DFT results

C14 Laves phase KAu2 / DFT (r2SCAN) / formation energy relative to the convex hull 0.0 meV/atom / energy of cohesion 2.90 eV per atom / total density of states (TDOS) at EF 0.22 per eV per atom / Sommerfeld constant without mass enhancement 1.56 mJ/(mol K²) / mass density 10.53 g/cm³ / formation energy with SOC -0.321 eV per atom
orthorhombic TaVGe (Imma), -2.4% uniaxial deformation along [100] / PBEsol+DMFT / electronic specific heat coefficient 6.423 mJ/(mol K²)
Ti3Rh3Ge2Si (P-62m) / DFT (r2SCAN) / formation energy relative to the convex hull 5 meV/atom / energy of cohesion 5.65 eV per atom / total density of states (TDOS) at EF 1.00 per eV per atom / Sommerfeld constant without mass enhancement 21.33 mJ/(mol K²) / mass density 7.83 g/cm³
TiAg5 (P4/mmm) / PBEsol+DMFT / electronic specific heat coefficient 14.766 mJ/(mol K²)
tetragonal SiS2 (I-42d) / DFT-PBEsol / directionally averaged linear coefficient of thermal expansion (CTE) at 300 K 10.04 ppm/°C / mean Gruneisen parameter ⟨γ⟩ (300 K) 0.492 / constant-pressure heat capacity (Cp) at 300 K 61.65 J/(mol K) / entropy at 298.15 K 71.52 J/(mol K) [observed: SiS2 (Ibam): heat capacity = 77.5 J/(mol K) (298 K), standard entropy = 80 J/(mol K)]
orthorhombic Ca6SnGe2 (Immm) / DFT (r2SCAN) / formation energy relative to the convex hull 93 meV/atom / energy of cohesion 3.26 eV per atom / total density of states (TDOS) at EF 0.20 per eV per atom / Sommerfeld constant without mass enhancement 4.14 mJ/(mol K²) / mass density 3.13 g/cm³ / formation energy with SOC -0.645 eV per atom
LaNi2Si2 (I4/mmm) / DFT-PBEsol / lowest optical-branch frequency at the BZ center (negative for an imaginary mode) 96.90 1/cm / directionally averaged linear coefficient of thermal expansion (CTE) at 300 K 10.21 ppm/°C / mean Gruneisen parameter ⟨γ⟩ (300 K) 1.655 / constant-pressure heat capacity (Cp) at 300 K 117.95 J/(mol K) / entropy at 298.15 K 150.60 J/(mol K)
orthorhombic Ga2Al2As3Sb (Cmm2) / DFT (r2SCAN) / lowest optical-branch frequency at the BZ center (negative for an imaginary mode) 71.68 1/cm / directionally averaged linear coefficient of thermal expansion (CTE) at 300 K 5.026 ppm/°C / mean Gruneisen parameter ⟨γ⟩ (300 K) 0.664 / constant-pressure heat capacity (Cp) at 300 K 182.72 J/(mol K) / entropy at 298.15 K 249.04 J/(mol K)
tetragonal HfTa4MoSi4 (P4/m) / PBEsol+DMFT / electronic specific heat coefficient 15.07 mJ/(mol K²)
monoclinic Pd4AuS (C2/c) / DFT (r2SCAN) / formation energy relative to the convex hull 81 meV/atom / energy of cohesion 3.93 eV per atom / total density of states (TDOS) at EF 0.52 per eV per atom / Sommerfeld constant without mass enhancement 7.38 mJ/(mol K²) / mass density 11.34 g/cm³ / formation energy with SOC -0.135 eV per atom
cubic Ba4MnPa3O12 (Im-3m) / DFT (r2SCAN) / formation energy relative to the convex hull 84 meV/atom / energy of cohesion 6.58 eV per atom / total density of states (TDOS) at EF 0.65 per eV per atom / Sommerfeld constant without mass enhancement 30.8 mJ/(mol K²) / mass density 7.30 g/cm³ / formation energy with SOC -3.367 eV per atom
monoclinic Fe2IrPd2Pt2 (C2/m) / DFT (r2SCAN) / formation energy relative to the convex hull 93 meV/atom / energy of cohesion 5.28 eV per atom / total density of states (TDOS) at EF 0.65 per eV per atom / Sommerfeld constant without mass enhancement 10.78 mJ/(mol K²) / mass density 14.98 g/cm³ / formation energy with SOC -0.124 eV per atom